Simulation summary

* trigonal In₂Pd₃Ti (P-3m1): r2SCAN volume of the unit cell 100.5 Å³, number of atoms in the cell 6
* tetragonal OSb₂Sr₄ (I4mm): HSE06 volume of the unit cell (14 atoms) 428.8 Å³, volume per atom 30.63 Å³
* W2SiGe (Cmmm): OFR2 volume of the unit cell 118.6 Å³, number of formula units Z 2, volume per atom 14.82 Å³
* monoclinic Fe₅Ge (C2/m): SevenNet-l3i5 (machine-learned potential) volume of the unit cell (12 atoms) 141.2 Å³, volume per atom 11.77 Å³
* triclinic Cd₃MgSe₆Zn₂ (P1): r2SCAN volume of the unit cell (Z = 1) 314.7 Å³
* trigonal Bi₂O₆Sr (P-31m): PET-OMAD-S (machine-learned potential) volume of the unit cell (9 atoms) 143.5 Å³, volume per atom 15.94 Å³
* tetragonal Al₂IrNi₂PtTi₂ (P-4m2): SOGGA volume of the unit cell 107.6 Å³, number of atoms in the cell 8
* cubic Os₂SiZr (Fm-3m): r2SCAN+rVV10 volume of the unit cell 239.2 Å³, number of atoms in the cell 16, volume per atom 14.95 Å³
* tetragonal Al₄NbRu₅ (P4/mmm): PBEsol volume of the unit cell 137.0 Å³, number of atoms in the cell 10
* orthorhombic CrRu₅ (Amm2): PBEsol volume of the unit cell 156.1 Å³, number of atoms in the cell 12
* trigonal AsGa₄N₂Sb (P3m1): MACE-MPA-0 (machine-learned potential) volume of the unit cell 145.5 Å³, number of formula units Z 1
* Fe3Pd6Al (P21/m): r2SCAN volume of the unit cell (20 atoms) 282.6 Å³